DFT results

crystal	symmetry	case	method	remark	calculated band gap [eV]	measured
YbPdAu4	F-43m, No. 216	-	r2SCAN+SOC	-	0.00	-
ThHfGe2C12	P3m1, No. 156	-	DFT (PBEsol)	-	1.03	-
Sr4Rh2ZrO9	P321, No. 150	-	HSE06 hybrid DFT	-	3.87	-
KNaMnCl6	C2, No. 5	spins 120° spiral	PBE0	doubtful: differences from other cells or methods may come from unequal k-meshes, smearings or other settings	3.32	-
Li3La3As4	I-43d	-	HSE06 hybrid DFT	-	0.80	-
Cs2CrOBr5	I4mm, No. 107	-	BEEF-vdW	-	0.56	-
UPb	I4_1/amd, No. 141	-	DFT (PBEsol)	-	0.00	-
ordered Cd0.5Zn0.5Te	Cm, No. 8	-	GW (G0W0@r2SCAN)	-	2.09	-
MgSO3	P2_1/c, No. 14	-	HSE06 hybrid DFT	-	6.45	-
AgAl3	Pmmm, No. 47	-	WC	-	0.00	-
YNi6Zn6	Immm, No. 71	-	revTPSS	-	0.00	-
AuGeSb	F-43m	+2% uniaxial strain along [110]	HSE12s	-	0.00	-
CH2ClI	Pna2_1, No. 33	-	HSE06 hybrid DFT	-	4.70	-
SrPdSn	Pnma, No. 62	-	HSE06 hybrid DFT	-	0.00	-
Ce2Ru2Al2C	C2/m, No. 12	-1% uniaxial strain along [100]	HSEsol	-	0.00	-
Ag2BiCl5	C2/c, No. 15	-	HSE06 hybrid DFT	-	3.21	-
Rb2NaTmCl6	Fm-3m, No. 225	-	GW (G0W0@r2SCAN)	4f levels left out	8.33	-
K3B6O10Cl	R3m, No. 160	on the r2SCAN structure	G0W0@HSE06	-	9.23	-
rhombohedral LaFeO3	R-3c	at 2.5 GPa	DFT-LDA	-	0.00	-
Ta2MnRu3	P4/mmm, No. 123	-	r2SCAN meta-GGA	-	0.00	-
Ga8AsN7	Fm-3m	-	r2SCAN meta-GGA	-	0.00	-
C10H10Br2Cu2N2	P-1	-	HSE06 hybrid DFT	-	2.03	-
CdAl4As4Se	R3m	(11-20) surface, 4.0 Å film	HSE06 hybrid DFT	-	2.80	-
ScCrPoO6	P-31c, No. 163	-	HSE06 hybrid DFT	-	1.66	-
Pt3Ga2Sb	Cmcm, No. 63	-	r2SCAN meta-GGA	-	0.00	-
CuAu-ordered In0.5Ga0.5P	-	-	r2SCAN meta-GGA	-	1.36	In0.5Ga0.5P (phase not stated): band gap = 1.8 eV
Na3Sr3GaAs4	P63mc	-	HSE06 hybrid DFT	-	1.07	-
NbPt2Se3Te3	Cm	at 4 GPa	HSE06 hybrid DFT	-	0.00	-
CuZnGaF6	P-31c	-	r2SCAN meta-GGA	-	0.00	-
Na3Cu3As2	R-3m, No. 166	-	HSE06 hybrid DFT	-	0.93	-
Cr3RhP4	Pm	-	r2SCAN meta-GGA	-	0.00	-
Zr2Ni2AlSb	I-42d, No. 122	-	HSE06 hybrid DFT	-	0.70	-